Computed values

formula & functional & unit cell volume [Å³] & number of atoms in the cell & volume per atom [Å³] \\
\hline
cubic GaV₄S₈ & GGA-PBEsol & 860.6 & 52 & 16.55 \\